Ni in R-3m, (10-11) surface, 10.5 Å film; PBEsol+DMFT; largest long-lived d-shell local moment in the paramagnetic state 0.641 μ_B; maximum instantaneous local moment of a d shell 1.042 μ_B; effective mass enhancement 2.703
Mg2MnP2O8(011) surface in #14, top layer O, then Mg, O, P and O; r²SCAN+U; occupied surface-state level above the bulk VBM 0.38 eV; mean of the two principal surface stresses (tension positive) 0.4 N/m